First-principles data

According to PET-OMAD-S+D3(BJ) (machine-learned potential), antiperovskite Ca3NBi has a cell volume (Z = 1) of 108.4 Å³. At the MACE-MPA-0 (a learned potential that was trained on PBE), at its own relaxed structure and not DFT's level, Magnéli phase tetratitanium heptoxide shows a unit cell volume (22 atoms) of 237.8 Å³.